DFT results

| formula | space group | method | resistivity times mean free path along worst axis [×10⁻¹⁶ Ω m²] |
|---|---|---|---|
| MgHf2Zr3 | P4/mmm, tetragonal | DFT (r2SCAN) | 24.6 |
| ScW | P4/nmm, tetragonal | DFT (r2SCAN) | 33.5 |